[r2SCAN meta-GGA] Rb8AuIn11 [R-3c]: crystallographic density Dx = 4.23 g/cm^3, ΔE vs. competing phases = 49 meV per atom, energy of cohesion = 2.03 eV atom⁻¹, total density of states (TDOS) at EF = 0.51 per eV per atom
[r²SCAN+SOC] monoclinic I4 K1 Na2 Rb1 [P2/m]: r²SCAN energy gap with spin-orbit interaction = 4.14 eV
[r2SCAN meta-GGA] trigonal K3 O8 P2 Sc1 [P-3]: conduction-band Fröhlich electron–phonon coupling constant = 7.68, effective LO phonon energy ħω_LO = 51 meV
[r²SCAN+rVV10] Pm-3m ScPt3(100) on Pm-3m PbTiO3(100) (remark: this method failed a lab check: work of separation): work of separation (WoS) = 2.36 J m⁻²
[r2SCAN meta-GGA] Ti3In2Al [P4/mmm] (remark: metallic, and in good metals electrons carry most of the heat): electronic contribution to the thermal conductivity at room temperature (Wiedemann–Franz law) = 33 W/m·K, Pugh ratio (K/G) = 1.56, speed of sound (longitudinal) = 5.72 km/s, shear-wave speed cs = 3.36 km/s, Debye-averaged speed of sound = 3.73 km/s, Debye temperature θD = 423 K, amorphous limit of the lattice thermal conductivity = 1.0 W/m·K
[r²SCAN+U+rVV10] CrSn2F6 [P-1]: magnitude of the Cr spin magnetic moment with spin-orbit coupling = 3.09 μB
[HSE06+SOC] monoclinic Cd1 Cu2 Ge1 S3 Te1 [Cm]: S (undoped, highest-σ direction, 600 K) = -286 uV/K, S (undoped, highest-σ direction, 900 K) = -185 uV/K, undoped Seebeck coefficient along the second-best conducting direction at 600 K = -737 uV/K, undoped Seebeck coefficient along the second-best conducting direction at 900 K = -496 uV/K, intrinsic thermopower along the third most conductive direction at 600 K = -932 uV/K, intrinsic thermopower along the third most conductive direction at 900 K = -607 uV/K
[r2SCAN meta-GGA] orthorhombic Mg1 Pd1 Sn1 [Pnma]: DOS at EF = 0.28 per eV per atom
[r²SCAN+U] CsPu2Cl6 [C2/m]: saturation magnetization = 0.36 T
[r²SCAN+U] trigonal Fe1 Ir1 O6 Sc1 [P-31c], 600 K: size of cubic forces relative to harmonic forces in per cent for classical thermal motion = 21, Γ_4ph as a percentage of Γ_total for heat-carrying phonons = 8, percentage contribution of tunneling to thermal conductivity = 18
[r2SCAN meta-GGA] tetragonal Ca1 La2 Mg1 [P4mm]: volume per atom = 35.6 Å3/atom
[Meep, on PBEsol] B2 MgRh, gap: HSE06, wavelength: 193, period: 100, width: 30, height: 150: 193 nm extinction ratio as a wire-grid polarizer = 6.7 dB, transmission of the wire grid at 193 nm = 20 %
[r2SCAN meta-GGA] VSe [P63/mmc], (10-10) surface, ending in Se over 2 V: surface energy per unit area = 0.99 J m⁻²
[r²SCAN+rVV10] triclinic C6H11Cd2Cl5N2O3 [P-1]: 2p orbital population per N atom (occupied states) = 3.0, barycentre of the filled part of the N 2p band referenced to the valence band edge Ev = -5.78 eV, 1s orbital population per H atom (occupied states) = 0.6, barycentre of the filled part of the H 1s band referenced to the valence band edge Ev = -5.83 eV, 4d orbital population per Cd atom (occupied states) = 10, barycentre of the filled part of the Cd 4d band referenced to the valence band edge Ev = -6.32 eV
[PET-MAD-S 1.6 (machine-learned potential)] Sr2CdBi2 [Cmc21]: wavenumber of the lowest-lying optical phonon at the Brillouin zone centre (negative if imaginary) = 41.18 cm⁻¹
[r2SCAN meta-GGA] tetragonal Co5 Sc4 Zr1 [P4/mmm]: formation energy = -0.31 eV atom⁻¹
[r²SCAN+D3(BJ)] rhombohedral S1 Si1 Te1 [R-3m], (0001) biaxial strain, ε = -0.75%: wavenumber of the lowest-lying optical phonon at the Brillouin zone centre (negative if imaginary) = 23.75 cm⁻¹
[PBE0] monoclinic zirconium(IV) oxide [P21/c], N–C complex (NO–CO) (remark: a level of C_O–N_O may be missing): pair binding energy (energy released on pairing) for C_O^+3 + N_O^-1 ⇌ (C_O–N_O)^+2 = 2.60 eV, pair binding energy (energy released on pairing) for C_O^+2 + N_O^-1 ⇌ (C_O–N_O)^+1 = 2.44 eV, pair binding energy (energy released on pairing) for C_O^-2 + N_O^-1 ⇌ (C_O–N_O)^-3 = -0.40 eV
[r2SCAN meta-GGA] LaAuCu2 [R3m]: density of electronic states g(E) within roughly 0.2 eV on either side of the Fermi level = 0.605 states/eV per atom, mean magnitude of the group velocity on the Fermi surface = 4.626 10⁵ m/s
[HSE06 hybrid DFT] trigonal Cu2 In1 La1 O4 [P-3m1], at the lattice parameters of LaYCu2O4: calculated band-gap energy = 1.41 eV
[r2SCAN meta-GGA] rhombohedral Al2 Ba1 Pt1 [R-3m]: ρλ figure of merit along the worst transport axis = 35.4 ×10⁻¹⁶ Ω m², spin polarization of the current = 6 %
[r2SCAN meta-GGA] tetragonal Hf1 Mg2 Sc2 [I4/mmm]: elastic shear modulus = 38.0 GPa, tensile modulus = 93.4 GPa, Poisson ratio = 0.23, crystallographic density Dx = 4.55 g/cm^3, bulk modulus = 57.4 GPa, AU = 2.1
[rigid-ion Morse (force field)] orthorhombic O3 Sr1 Zn2 [Immm]: volume per atom = 12.1 Å3/atom
[PBEsol+DMFT at 600 K with a fixed double counting] L12 MnNi3 [Pm-3m]: share of the density of states projected onto magnetic ions at the poorer gap edge in dynamical mean-field theory (0 if there is no gap or a wide band sets it) = 0.00 %